{"compound": "B2 N1 P1", "space_group": "Amm2", "method": "r2SCAN+rVV10", "formation energy [eV/atom]": -0.3}
{"compound": "Ca3 N6 Sr1 U2", "space_group": "C2/m", "method": "r²SCAN", "formation energy [eV/atom]": -1.5}
{"compound": "K2 O7 Pb2 Ti2", "space_group": "P-3", "method": "r²SCAN", "formation energy [eV/atom]": -2.4}
{"compound": "Mo1 O5 Sc2", "space_group": "P4_2/m", "method": "r²SCAN", "formation energy [eV/atom]": -3.1}
{"compound": "N1 O1 Y2", "space_group": "R-3m", "method": "LDA", "formation energy [eV/atom]": -2.8}
{"compound": "Ga1 O4 P1", "space_group": "P2_1", "method": "r²SCAN", "formation energy [eV/atom]": -2.3, "measured": "Ga1 O4 P1 (trigonal, P3121): formation enthalpy = -1413 kJ/mol"}
{"compound": "Po1 Rb8 Sb2", "space_group": "Immm", "method": "r2SCAN+rVV10", "formation energy [eV/atom]": -0.7}
{"compound": "wolframite-type MgWO4", "space_group": "P2/c", "method": "r²SCAN", "formation energy [eV/atom]": -2.6, "measured": "formation enthalpy = -1518 kJ/mol"}